DFT results

crystal  symmetry  theory  effective DOS Nv (T = 300 K) [cm^-3]  separation of the two highest valence bands in the VBM spin channel [eV]  E_VBM − E_VBM(opposite spin) [eV]
Cr(SH)S  Pnma, No. 62  DFT-r2SCAN  2.8e+19  0.15  0.43
Rb2KGdI6  C2  r2SCAN+rVV10  4.8e+19  0.10  0.07
Y3Fe5O12  Ia-3d  r2SCAN+U  7.2e+19  0.00  0.11
sodium superoxide (NaO2)  Pbca, No. 61  DFT-r2SCAN  2.9e+20  0.00  0.47
KCoMoCl6  C2, No. 5  r2SCAN+U+rVV10  7.4e+19  0.08  0.63
NaCu(CO3)2  R-3, No. 148  DFT-r2SCAN  9.8e+20  0.06  0.07
KLiPuBr6  P-31c, No. 163  r2SCAN+rVV10  1e+20  0.00  0.44
CaCr2Se4  P2/m, No. 10  DFT-r2SCAN  1.8e+19  0.08  0.10
ytterbium stannate pyrochlore  -  DFT-r2SCAN  9.1e+20  0.00  0.16
Cs2UIBr5  I4mm, No. 107  r2SCAN+U  1.4e+20  0.00  0.50
KFe2(HSeO3)(SeO3)3  P2, No. 3  r2SCAN+U  2.7e+20  0.05  0.12
RaZnAm2O5  I4/mcm  DFT-r2SCAN  8.1e+19  0.01  1.90